Q: What does r²SCAN+rVV10 give for Pb8Tb18NiI18 [P-3m1] (remark: 4f moments left out)?
A: The largest atomic magnetic moment is 0.13 μ_B, the magnetic polarization J is 0.02 T, the abs(P(E_F)) is 45 % and the energy gain of the FM state over the most stable alternative spin configuration is 16 meV per magnetic atom.

Task: estimate the r2SCAN result for Ba2MnSe4 [Fmmm] (-3% uniaxial strain along [100], other dimensions held) (remark: not the ground state).
Answer: nearest-neighbor distance averaged over all atoms 2.698 angstrom, shortest bond length from Mn to its first coordination sphere 2.406 angstrom and largest Mn–ligand distance in the first coordination shell 2.582 angstrom

Task: estimate the HSE06 result for SnSiO4 [P2/c].
Answer: theoretical energy gap 4.62 eV

Task: estimate the r2SCAN result for CoAlGe [P4/nmm] (+2% biaxial strain parallel to (110)).
Answer: strain perpendicular to the (110) plane -1.246 %

Q: What does HSE06 give for half-Heusler HfPtGe [F-43m]?
A: The theoretical energy gap is 1.50 eV.

Task: estimate the r²SCAN+D3(BJ) result for EuOBr [P4/nmm] (under uniaxial strain of +1.6% in the [001] direction).
Answer: DOS within ~0.2 eV of E_F 0.446 states/eV per atom, spin polarization near the Fermi level 99.96 %, maximum spin magnetic moment on a single atom 5.934 μ_B, energy relative to the unstrained structure 0.097 meV/atom and uniaxial stress (tension positive) 0.278 GPa

Task: estimate the r2SCAN result for Cu3Mg3(AsO4)4 [P2_1/c].
Answer: magnetic polarization J 0.037 T

Task: estimate the HSE06 result for InGa3Al2As6 [Cm].
Answer: cell volume per atom 23.8 Å^3/atom

Q: What does r2SCAN give for Ti2Ta3V3O16 [P-1] (remark: the magnetic order is undecided)?
A: The largest atomic magnetic moment is 1.49 μ_B, the magnetic polarization J is 0.00 T and the energy gain of the FM state over the most stable alternative spin configuration is -5 meV per magnetic atom.

Q: What does r2SCAN give for Sn(AsO4)F [Pnma]?
A: The tin phonon band centre is 214 1/cm, the arsenic phonon band centre is 339 1/cm, the oxygen phonon band centre is 468 1/cm and the fluorine phonon band centre is 299 1/cm.

Task: estimate the r²SCAN+D3(BJ) result for BTe [R-3m].
Answer: crystallographic density D_x 5.557 g/cm³, nearest-neighbor distance averaged over all atoms 1.987 angstrom, a 3.569 angstrom, lattice parameter c 22.50 angstrom and mean B-site bond distance (CN = 4) 2.143 angstrom

Q: What does HSE06 give for the As_Si-C_i associate in 4H-SiC?
A: The E_bind (E_F at the VBM, > 0 is attractive) is -1.37 eV, the E_bind (E_F at midgap, > 0 is attractive) is -0.06 eV, the E_bind (E_F at the CBM, > 0 is attractive) is 1.30 eV and the E_bind (neutral defects, > 0 is attractive) is 1.31 eV.